First-principles data

Within HSE06, CaAgSb (Pnma, no. 62) (+1% biaxial strain in the (001) plane) is found to have a threshold energy for strong absorption (10 per micrometer) of 1.832 eV, an optical reflectivity at a wavelength of 589 nm of 40.34 %, a real part of the complex refractive index at 589 nm of 4.323, an extinction coefficient κ (λ = 589 nm) of 0.804, a real part of the complex refractive index at 193 nm of 1.157 and an extinction coefficient κ (λ = 193 nm) of 1.752.